First-principles data

r2SCAN meta-GGA run on Sr4Nb3O10 (strontium niobium oxide) [I4/mmm] finished: volume of the unit cell = 467.5 Å³, number of atoms in the cell = 34
MACE-MPA-0 (machine-learned potential) run on Zn2Sc2O5 (zinc scandium oxide) [P63/mmc] finished: volume of the unit cell = 226.4 Å³, number of atoms in the cell = 18
HSE06 hybrid DFT run on CsAuTe [Cmcm] finished: cell volume V = 536.1 Å³, number of formula units Z = 4
r2SCAN meta-GGA run on InGaMgO4 (indium gallium magnesium oxide) [R3m] finished: cell volume (hexagonal axes, Z = 3) = 243.7 Å³
DFT (PBEsol) run on Sr2NiTeO6 [I4/m] (remark: not the ground state) finished: unit cell volume (Z = 2) = 245.4 Å³, volume per atom = 12.27 Å³
BLYP run on Sc-Ru-Cd compound Sc2RuCd2 [I4/mmm] (remark: doubtful: it relaxed to a cell whose proportions differ from the given one's by over 8%) finished: volume of the unit cell = 214.0 Å³, number of atoms in the cell = 10, volume per atom = 21.40 Å³
r2SCAN meta-GGA run on Mg2Cd4SeSTe4 [Cm] finished: cell volume V = 758.8 Å³, number of atoms in the cell = 24, volume per atom = 31.62 Å³
DFT (PBEsol) run on AuAlSiSe4 [I-4] finished: volume of the unit cell = 326.9 Å³, number of atoms in the cell = 14, volume per atom = 23.35 Å³
r²SCAN0 run on Fr2NaLaCl6 (francium sodium lanthanum chloride) [R3] finished: unit cell volume (hexagonal axes) = 1136 Å³, number of atoms in the cell = 30, volume per atom = 37.86 Å³
PET-OMat-S (machine-learned potential) run on chalcopyrite BeSiAs2 [I-42d] finished: cell volume = 310.0 Å³, number of atoms in the cell = 16
PET-OMat-S+D3(BJ) (machine-learned potential) run on C3I3N3 [R-3c] finished: cell volume (hexagonal axes, Z = 6) = 1124 Å³
DFT (PBE) run on Pb2BiTaO6 (lead bismuth tantalum oxide) [P4/mmm] finished: conventional cell volume (10 atoms) = 156.6 Å³
r2SCAN meta-GGA run on Hg-Zn compound HgZn2 [Cmmm] finished: cell volume (Z = 4) = 207.6 Å³
HSE06 hybrid DFT run on Ga2STe2 [Imm2] finished: volume of the unit cell (Z = 2) = 293.8 Å³
DFT (PBE) run on Fe-Co-Ni compound FeCoNi [I4mm] finished: volume of the unit cell (6 atoms) = 67.15 Å³
SevenNet-0 (machine-learned potential) run on SrCaO4 [P2/c] finished: conventional cell volume (12 atoms) = 170.2 Å³, volume per atom = 14.18 Å³
MACE-MPA-0 (machine-learned potential) run on MgZn4S5 (magnesium zinc sulfide) [Imm2] finished: volume of the unit cell = 415.7 Å³, number of formula units Z = 2
DFT (PBE) run on Li-Rh-Pt-Ga compound Li2RhPtGa4 [R-3m] finished: volume of the unit cell (hexagonal axes, Z = 3) = 346.6 Å³
MS1 run on Cs4CuBr3 (cesium copper bromide) [Cmmm] finished: conventional cell volume = 820.4 Å³, number of atoms in the cell = 16
r2SCAN meta-GGA run on Ba-Mg-Al compound Ba2Mg15Al2 [R-3m] finished: volume of the conventional unit cell (hexagonal axes, 57 atoms) = 1457 Å³
r2SCAN meta-GGA run on ordered TiMo0.5W0.5Ge2Si2 [C222] finished: unit-cell volume (24 atoms) = 349.8 Å³, volume per atom = 14.57 Å³
PET-MAD-S 1.6 (machine-learned potential) run on Ca-Ti-Ir compound CaTi2Ir3 [P4/mmm] finished: unit cell volume = 100.3 Å³, number of formula units Z = 1
HSE06 hybrid DFT run on α-thorium dicarbide finished: volume of the conventional unit cell = 185.3 Å³, number of atoms in the cell = 12
DFT-LDA run on D03 triiron aluminide (remark: doubtful) finished: unit-cell volume = 170.0 Å³, number of formula units Z = 4, volume per atom = 10.63 Å³
r2SCAN meta-GGA run on Na2SrLaF8 (sodium strontium lanthanum fluoride) [I-4m2] finished: volume of the unit cell (24 atoms) = 361.7 Å³
r2SCAN meta-GGA run on MgRh3O6 (magnesium rhodium oxide) [P2/m] finished: cell volume V (10 atoms) = 108.9 Å³
DFT (PBEsol) run on PdSnSe4 [P21/c] finished: unit cell volume = 278.0 Å³, number of formula units Z = 2
DFT (PBEsol) run on ordered Ga0.8Al0.2P0.6As0.4 [Imm2] finished: unit cell volume (20 atoms) = 423.1 Å³, volume per atom = 21.16 Å³
DFT-LDA run on Mn4CoIr3Si4 (manganese cobalt iridium silicide) [Pm] finished: unit cell volume = 150.9 Å³, number of atoms in the cell = 12, volume per atom = 12.58 Å³
r2SCAN meta-GGA run on Zr4TaAl [Amm2] finished: volume of the conventional unit cell (Z = 2) = 250.5 Å³
r2SCAN meta-GGA run on AgHf(BO3)2 [C2/c] finished: unit-cell volume = 438.0 Å³, number of formula units Z = 4
r²SCAN+U run on CaCrGe2O6 [P21/c] finished: conventional cell volume (40 atoms) = 482.0 Å³, volume per atom = 12.05 Å³